Calculated properties

Bi2CuNbO6 [P21/c] was studied in r²SCAN shifted to the HSE06 gap+SOC, where its calculated blueshift of the absorption onset from the bandgap equals 0.14 eV, its E_onset (direct absorption, α = 10/μm) equals 2.79 eV, its coefficient of direct absorption for 589 nm light equals 0.00 per μm and its η_max of an ideal 0.5 μm thick solar cell (direct transitions only) equals 14.3 %. Within r²SCAN+rVV10 shifted to the HSE06 gap, C9H14AgN3O5 [P-1] is found to have a calculated blueshift of the absorption onset from the bandgap of 0.05 eV, an E_onset (direct absorption, α = 10/μm) of 2.89 eV, a coefficient of direct absorption for 589 nm light of 0.00 per μm and a η_max of an ideal 0.5 μm thick solar cell (direct transitions only) of 11.6 %. Within r²SCAN shifted to the HSE06 gap, Cs2EuF6 [P-3m1] is found to have a calculated blueshift of the absorption onset from the bandgap of 0.45 eV, an E_onset (direct absorption, α = 10/μm) of 2.65 eV, a coefficient of direct absorption for 589 nm light of 0.38 per μm and a η_max of an ideal 0.5 μm thick solar cell (direct transitions only) of 13.4 %. Within r²SCAN+rVV10 shifted to the HSE06 gap, RbBaPSe4 [P21/m] is found to have a calculated blueshift of the absorption onset from the bandgap of 0.24 eV, an E_onset (direct absorption, α = 10/μm) of 3.52 eV, a coefficient of direct absorption for 589 nm light of 0.00 per μm and a η_max of an ideal 0.5 μm thick solar cell (direct transitions only) of 9.8 %. CsKCeS3 [C2/c] was studied in r²SCAN+rVV10 shifted to the HSE06 gap, where its calculated blueshift of the absorption onset from the bandgap equals 0.10 eV, its E_onset (direct absorption, α = 10/μm) equals 2.53 eV, its coefficient of direct absorption for 589 nm light equals 0.00 per μm and its η_max of an ideal 0.5 μm thick solar cell (direct transitions only) equals 15.4 %. BaZnSn2S6 [C2/c] was studied in r²SCAN+rVV10 shifted to the HSE06 gap, where its calculated blueshift of the absorption onset from the bandgap equals 0.25 eV, its E_onset (direct absorption, α = 10/μm) equals 3.00 eV, its coefficient of direct absorption for 589 nm light equals 0.00 per μm and its η_max of an ideal 0.5 μm thick solar cell (direct transitions only) equals 12.2 %. Within r²SCAN shifted to the HSE06 gap+SOC, BiSbS3 [Pnma] is found to have a calculated blueshift of the absorption onset from the bandgap of 0.14 eV, an E_onset (direct absorption, α = 10/μm) of 1.97 eV, a coefficient of direct absorption for 589 nm light of 14 per μm and a η_max of an ideal 0.5 μm thick solar cell (direct transitions only) of 28.3 %. Cd5TeS4 [R3m] was studied in r²SCAN+rVV10 shifted to the HSE06 gap, where its calculated blueshift of the absorption onset from the bandgap equals 0.03 eV, its E_onset (direct absorption, α = 10/μm) equals 3.22 eV, its coefficient of direct absorption for 589 nm light equals 2.2 per μm and its η_max of an ideal 0.5 μm thick solar cell (direct transitions only) equals 13.1 %.